Computed values

triclinic Al11Ni4 [P-1]
functional: DFT (r2SCAN)
unit-cell volume: 206.8 Å³
number of formula units Z: 1

tetragonal Ba4H4At3Cl [I4mm]
functional: optB88-vdW
cell volume: 711.3 Å³
number of formula units Z: 2

cubic GaCu2Sc3 [F-43m]
functional: DFT (r2SCAN)
cell volume (96 atoms): 1692 Å³

MgCdTe2 [P-4m2]
functional: DFT (r2SCAN)
unit cell volume: 137.8 Å³
number of atoms in the cell: 4

rhombohedral AlScCl6 [R3]
functional: r²SCAN+D3(BJ)
volume of the unit cell (hexagonal axes): 570.3 Å³
number of atoms in the cell: 24

cubic PtLi [Pm-3m]
functional: WC
cell volume: 24.81 Å³
number of formula units Z: 1

rhombohedral ordered ZnIn1.5Al0.5O4 [R-3m]
functional: DFT (PBEsol)
unit cell volume (hexagonal axes): 501.0 Å³
number of atoms in the cell: 42

trigonal AlB2N2P [P3m1]
functional: MACE-MPA-0 (machine-learned potential)
unit-cell volume: 112.9 Å³
number of formula units Z: 2

tetragonal ordered Rb0.5K0.5F3 [I422]
functional: r²SCAN+rVV10
volume of the conventional unit cell (16 atoms): 260.2 Å³

monoclinic In2NaCsBr4 [P2/m]
functional: DFT (PBEsol)
unit-cell volume: 287.7 Å³
number of formula units Z: 1

Pb3GeSn2S2Se4 [Amm2]
functional: DFT (r2SCAN)
cell volume (Z = 2): 653.0 Å³

monoclinic ordered Ga1.5Al1.5Sb1.5As0.5Bi [Cm]
functional: DFT (PBE)
cell volume: 717.7 Å³
number of atoms in the cell: 24

InHfTaO6 [P42nm]
functional: DFT (PBE)
conventional cell volume: 229.3 Å³
number of formula units Z: 2

orthorhombic Be4CdS3Te2 [Imm2]
functional: PET-MAD-S 1.6 (machine-learned potential)
volume of the conventional unit cell (20 atoms): 388.2 Å³
volume per atom: 19.41 Å³

BaAs3 [C2/m]
functional: MACE-MPA-0 (machine-learned potential)
unit cell volume (16 atoms): 452.9 Å³
volume per atom: 28.30 Å³

orthorhombic ordered HgS0.75Se0.25 [Pmn2_1]
functional: Stillinger-Weber (force field)
conventional cell volume: 413.5 Å³
number of atoms in the cell: 16
volume per atom: 25.84 Å³